First-principles data

## Zn<sub>4</sub>AlGaO<sub>7</sub> (P6<sub>3</sub>/mmc, No. 194)
SevenNet-0 (machine-learned potential) results
volume: 11.4 Å³ per atom

## GdFe(CN)<sub>6</sub>·4H<sub>2</sub>O (Cmcm, No. 63)
r²SCAN+rVV10 results
mean phonon frequency (Gd): 131 cm-1
mean phonon frequency (Fe): 339 cm-1
mean phonon frequency (C): 713 cm-1
mean phonon frequency (O): 372 cm-1
mean phonon frequency (N): 544 cm-1
mean phonon frequency (H): 1660 cm-1

## Ba<sub>3</sub>ThSe<sub>5</sub>S<sub>2</sub> (Imm2, No. 44), chlorine replacing sulfur (Cl<sub>S</sub>)
r²SCAN+rVV10 with HSE06 band edges results
emission width at 300 K (electron capture at charge 0): 0.44 eV

## Ca<sub>3</sub>GaAs<sub>3</sub> (P6<sub>3</sub>/m, No. 176)
r²SCAN with spin–orbit coupling results
valence spin splitting: 0.00 meV
valence spin splitting coefficient α: 0.00 eV Å
conduction spin splitting: 0.00 meV
conduction spin splitting coefficient α: 0.00 eV Å

## Ni<sub>2</sub>ZnGa<sub>2</sub> (P4/mbm, No. 127)
r2SCAN results
states at the Fermi level: 0.21 per eV per atom

## Ni2RuRh2 (P-3m1)
r2SCAN results
mean Bader charge (Ni): 0.07 e
mean Bader charge (Ru): 0.14 e
mean Bader charge (Rh): -0.13 e

## AuSi (P6<sub>3</sub>/mmc, No. 194)
HISS+SOC results
volume: 17.5 Å³ per atom

## Li<sub>2</sub>CdSiS<sub>2</sub>Se<sub>2</sub> (Pc, No. 7)
PBEsol results
onset of strong absorption (10 per μm): 3.141 eV
reflectance at 589 nm: 20.82 %
refractive index at 589 nm: 2.679
extinction coefficient at 589 nm: 0.016
refractive index at 193 nm: 2.477
extinction coefficient at 193 nm: 1.470

## Ag2PbMgCl6 (R3)
r²SCAN+rVV10 shifted to the HSE06 gap results
refractive index at long wavelengths: 1.92
electronic permittivity: 3.70
refractive index at 589 nm: 1.97
birefringence at long wavelengths: 0.026
birefringence at 589 nm: 0.029
Abbe number: 29

## NiSi<sub>2</sub> (110) on a BiAlO<sub>3</sub> (11-20) substrate
r²SCAN+rVV10 results
shortest distance across: 1.68 Å

## Pd<sub>14</sub>AuAl (Amm2, No. 38)
r2SCAN results
states at Fermi level with spin-orbit coupling: 1.22 per eV per atom

## DyThNi<sub>4</sub> (F-43m, No. 216), (100) facet, no spin
r2SCAN results
work function: 3.16 eV

## Ni<sub>2</sub>AuAl (P4/mmm, No. 123), (110) facet, no spin
r2SCAN results
surface energy: 1.88 J/m²

## calcium diazenide (I4/mmm, No. 139)
HSE06 results
density of states within about 0.2 eV of the Fermi level: 0.321 states/eV per atom
mean Fermi velocity: 7.206 10⁵ m/s

## BiTiSbO<sub>6</sub> (P312, No. 149)
r2SCAN results
isochoric specific heat at 298 K: 0.361 J/(g K)

## Au<sub>4</sub>Ga (Cmmm, No. 65)
r2SCAN results
permittivity at 633 nm (ε1): -20
permittivity at 633 nm (ε2): 9.6

## MgZr<sub>2</sub>O<sub>5</sub> (Cmcm, No. 63)
r2SCAN results
lattice thermal conductivity in its best direction at 600 K by the Boltzmann equation in r2SCAN: 5.08 W/(m K)

## KSbO3 (R-3)
GW (G0W0 from r²SCAN) results
calculated band gap: 5.58 eV

## CaPt<sub>3</sub>Ge (P4mm, No. 99)
r2SCAN results
net moment: 0.00 μB per atom

## C<sub>3</sub>H<sub>6</sub>N<sub>7</sub>NaO<sub>2</sub> (C2/c, No. 15)
r²SCAN+rVV10 shifted to the HSE06 gap results
refractive index at 589 nm (along c): 1.44
refractive index at 589 nm (along b): 1.74
refractive index at 589 nm (perpendicular to the bc plane): 1.83

## LiTlBr<sub>4</sub> (I-4, No. 82)
r²SCAN+rVV10 results
nearest neighbours (Li–Br): 2.50 Å
nearest neighbours (Tl–Br): 2.60 Å

## niobium monoxide (Pm-3m, No. 221), -0.5% uniaxial strain along [111]
N12 results
lowest optical phonon at the zone centre (negative if imaginary): 184.2 cm⁻¹

## kappa-Zr<sub>9</sub>Mo<sub>4</sub>O<sub>3</sub>
r2SCAN results
electrons per atom (filled shells, Zr 4d): 2.9
band centre from the Fermi level (filled shells, Zr 4d): -1.92 eV
electrons per atom (filled shells, Mo 4d): 5.3
band centre from the Fermi level (filled shells, Mo 4d): -2.23 eV
electrons per atom (filled shells, O 2p): 4.8
band centre from the Fermi level (filled shells, O 2p): -7.00 eV

## Rb<sub>2</sub>FeCl<sub>2</sub>F<sub>2</sub> (C2/m, No. 12)
r²SCAN+U shifted to the HSE06 gap results
refractive index at 589 nm (at 13° from a): 1.60
refractive index at 589 nm (at 17° from c): 1.64
refractive index at 589 nm (along b): 1.66

## NdBrF<sub>2</sub> (R-3m, No. 166)
r²SCAN+rVV10 shifted to the HSE06 gap results
refractive index at 589 nm (across c): 1.84
refractive index at 589 nm (along c): 1.83

## Mg12In6Al (R-3)
r2SCAN results
plasma frequency: 4.49 eV
rms Fermi velocity: 7.10 ×10⁵ m/s
resistivity times mean free path: 18.7 ×10⁻¹⁶ Ω m²
lowest plasma frequency: 4.14 eV
highest plasma frequency: 4.66 eV
resistivity times mean free path along best axis: 17.7 ×10⁻¹⁶ Ω m²

## Ca<sub>2</sub>Pt<sub>2</sub>Zn<sub>3</sub> (C2/m, No. 12)
r2SCAN results
reflectance (450 nm): 45 %
reflectance (550 nm): 60 %
reflectance (633 nm): 67 %
reflectance (650 nm): 68 %

## Hf<sub>2</sub>TiPd<sub>2</sub>Cu<sub>2</sub>As<sub>4</sub> (Pm, No. 6)
r2SCAN results
largest spin moment within a sphere: 0.41 μB

## NiPdRhS4 (Imma)
HSE06 results
calculated band gap: 0.00 eV

## Ti4WC4 (I4/m)
r2SCAN results
density: 7.005 g/cm³
mean distance to the nearest neighbour: 2.058 Å
lattice constant a: 6.788 Å
lattice constant c: 4.356 Å
mean distance from the W site to its 4 nearest neighbours: 2.120 Å

## Ge<sub>2</sub>TeSe<sub>6</sub> (C2/m, No. 12), +1.6% biaxial strain in the (010) plane
rev-vdW-DF2 results
density of states within about 0.2 eV of the Fermi level: 0.229 states/eV per atom
energy relative to the unstrained cell: 2.254 meV/atom
mean in-plane stress, positive in tension: 0.973 GPa

## Ti<sub>2</sub>IrGa<sub>3</sub> (R-3m, No. 166)
PBEsol results
energy of formation: -0.52 eV per atom